Calculated properties

| Crystal | Symmetry | Theory | Result |
|---|---|---|---|
| Nb3VCr2Co2 | Pmm2, No. 25 | r2SCAN+rVV10 | cell volume per atom 14 Å3/atom |
| C17H13BrO2Se | P-1 | r2SCAN+rVV10 | average volume of carbon atoms by Bader partitioning 10.7 Å3; average volume of hydrogen atoms by Bader partitioning 6.2 Å3; average volume of oxygen atoms by Bader partitioning 16.7 Å3; average volume of selenium atoms by Bader partitioning 18.2 Å3; average volume of bromine atoms by Bader partitioning 33.3 Å3 |